DFT results

crystal	symmetry	system	method	remark	result
rhombohedral scandium sesquioxide (Sc2O3)	No. 167	(01-12) surface plane	r2SCAN meta-GGA	-	surface ionisation energy 5.59 eV
CaLaAgTe3	P21/m	-	PET-OMat-S (machine-learned potential)	-	E_form -1.25 eV/atom
CuCoS2	P21/m	-	MS2	doubtful: it includes the strain energy of another functional's geometry	E_form -0.45 eV/atom
In2GaPAs2	P3m1	neutral P-on-Ga antisite (next to 3 As and 1 P), 48-atom cell, from the pure elements	DFT-LDA	doubtful: it includes the strain energy of another functional's geometry	formation enthalpy 1.81 eV
monoclinic Ag3ZnF8	No. 8	-	r²SCAN and HSE06	-	static k value 7.8
monoclinic C16H16FNO3	No. 4	-	r2SCAN meta-GGA	-	r2SCAN band gap before spin-orbit correction 2.71 eV
triclinic HfZrO4 (001) [baddeleyite (001)]/Zn2PN3 (100) interface	-	-	r²SCAN+rVV10 with HSE06 band edges	-	valence-band edge of HfZrO4 above that of Zn2PN3 -1.20 eV; conduction-band edge of HfZrO4 above that of Zn2PN3 -0.0457 eV
La8PtAg2	C2/m	-	r2SCAN meta-GGA	metallic, and in good metals electrons carry most of the heat	ratio of bulk to shear moduli (K/G) 2.75; longitudinal acoustic velocity 2.82 km s⁻¹; transverse wave speed c_T 1.39 km s⁻¹; average speed of sound 1.56 km s⁻¹; Debye characteristic temperature 148 K; lower limit of lattice thermal conductivity 0.31 W/mK
monoclinic Al2InGaTe2SeS	No. 8	-	r²SCAN+D3(BJ)	-	reciprocal of the direction-averaged inverse hole effective mass 0.474 m_e; highest Gamma-point phonon wavenumber of the calculated cell 380.0 cm⁻¹; energy relative to the composition-weighted average of In3GaTe2SeS and Al3GaTe2SeS in their Cm forms -9.909 meV/atom
tetragonal Sr2Sb2Te	No. 139	-	r²SCAN+rVV10	-	bandwidth of hyperbolic dispersion 1.95 eV; absorptive part ε_2 of the interband dielectric function averaged from 800 to 2500 nm 5.8
alpha-anhydrous beryllium sulfate	-	-	r2SCAN meta-GGA	-	ordinary index of refraction n_o (E ⊥ c) 1.528; n_c 1.536
ZnInCrS4	Imma	at 300 K	r2SCAN meta-GGA	-	median free path ℓ of the phonons that carry heat 160 nm; median velocity of the phonons responsible for heat conduction 2.8 km s⁻¹; median relaxation time τ of the heat carriers 44 ps
orthorhombic niobium(IV) sulfide (NbS2)	No. 40	-	r²SCAN+rVV10	-	barrier height for layer gliding 0.27 meV/Å^2; barrier height for layer gliding (at the higher-barrier gap where there are two) 0.27 meV/Å^2
orthorhombic La2GaSi2	No. 71	-	r2SCAN meta-GGA	-	density of electronic states at ε_F 0.62 per eV per atom
tetragonal Sc5Pt4Au	No. 123	-	r2SCAN meta-GGA	-	elastic stiffness constant C11 190 GPa; elastic stiffness constant C12 119 GPa; elastic stiffness constant C13 123 GPa; elastic stiffness constant C33 175 GPa; elastic stiffness constant C44 51.6 GPa; elastic stiffness constant C66 51.9 GPa
Zn3S2Te	P3m1	-1% biaxial strain in the (0001) plane	r2SCAN meta-GGA	-	relative change in the (0001) interplanar spacing 0.607 %